First-principles data

According to r2SCAN, Al2SbP (space group #115) has a unit cell volume of 98.72 Å³, a number of atoms in the cell of 4 and a volume per atom of 24.68 Å³.
According to r2SCAN, TiTc3 intermetallic (space group #225) has a unit cell volume of 232.3 Å³ and a number of atoms in the cell of 16.